DFT results

As measured, Al2 Ca3 N4 (monoclinic, second polymorph) has a density of 3.166 g/cm³ (single crystal, calculated from X-ray cell). With r²SCAN, we obtain for monoclinic Al2 Ca3 N4 (C2/m) an E above hull of 32 meV atom⁻¹, an atomization energy per atom of 4.93 eV atom⁻¹ and a theoretical density of 3.03 g/cm3. With r2SCAN+rVV10, we obtain for KNa5I6 (C2/m) an E above hull of 9 meV atom⁻¹, an atomization energy per atom of 2.78 eV atom⁻¹, a theoretical density of 3.68 g/cm3 and a ΔEf with SOC of -1.485 eV atom⁻¹. Experimentally, CoAs2 (P21/c) has a density of 7.479 g/cm³ (deformed marcasite, 299 K). Calculations on monoclinic cobalt diarsenide with r²SCAN yield an E above hull of 0.0 meV atom⁻¹, an atomization energy per atom of 3.77 eV atom⁻¹ and a theoretical density of 7.54 g/cm3. With r²SCAN, we obtain for SrZrGeO5 (C2/c) an E above hull of 0.0 meV atom⁻¹, an atomization energy per atom of 6.18 eV atom⁻¹ and a theoretical density of 4.87 g/cm3. With r²SCAN, we obtain for monoclinic O6 Te1 U1 (P21/c) an E above hull of 0.0 meV atom⁻¹, an atomization energy per atom of 5.19 eV atom⁻¹, a theoretical density of 6.52 g/cm3 and a ΔEf with SOC of -2.120 eV atom⁻¹. With r2SCAN+rVV10, we obtain for monoclinic Br2 Cl1 Lu1 (C2) an E above hull of 2 meV atom⁻¹, an atomization energy per atom of 4.46 eV atom⁻¹ and a theoretical density of 4.90 g/cm3. With r²SCAN, we obtain for KTlUO4 (I4mm) an E above hull of 16 meV atom⁻¹, an atomization energy per atom of 5.38 eV atom⁻¹, a theoretical density of 7.08 g/cm3 and a ΔEf with SOC of -2.560 eV atom⁻¹. Calculations on tetragonal CmVO4 (I41/amd) with r²SCAN yield an E above hull of 0.0 meV atom⁻¹, an atomization energy per atom of 6.47 eV atom⁻¹, a theoretical density of 7.03 g/cm3, a total moment μ_tot of 0.00 μB per formula unit and a ΔEf with SOC of -3.159 eV atom⁻¹. With r2SCAN+rVV10, we obtain for cubic Cl6 In1 Li1 Tl2 (Fm-3m) an E above hull of 6 meV atom⁻¹, an atomization energy per atom of 3.20 eV atom⁻¹, a theoretical density of 4.96 g/cm3 and a ΔEf with SOC of -1.479 eV atom⁻¹. With r²SCAN, we obtain for Cs2AuH5 (I4mm) an E above hull of 8 meV atom⁻¹, an atomization energy per atom of 2.28 eV atom⁻¹, a theoretical density of 4.18 g/cm3 and a ΔEf with SOC of -0.236 eV atom⁻¹. With r2SCAN+rVV10, we obtain for monoclinic C7H4CoO2S (C2/c) an E above hull of 228 meV atom⁻¹, an atomization energy per atom of 5.40 eV atom⁻¹ and a theoretical density of 2.08 g/cm3. Calculations on SrTaO2N (Pmc21) with r²SCAN yield an E above hull of 0.0 meV atom⁻¹, an atomization energy per atom of 6.72 eV atom⁻¹, a theoretical density of 7.89 g/cm3 and a ΔEf with SOC of -2.675 eV atom⁻¹.